Computed values

## LaAu₅Ge₂ [Immm, orthorhombic]
r2SCAN results
unit cell volume: 324.5 Å³
number of formula units Z: 2

## Ni₅Mg₄Ga [P4/m, tetragonal]
PBE results
unit cell volume (10 atoms): 138.3 Å³
volume per atom: 13.83 Å³

## Ga₂Al₃P₅ [C2, monoclinic]
HSE06 results
volume of the unit cell: 408.4 Å³
number of formula units Z: 2

## Pb₂NiUS₅ [Cmc2₁, orthorhombic]
r2SCAN results
unit cell volume: 847.8 Å³
number of formula units Z: 4
volume per atom: 23.55 Å³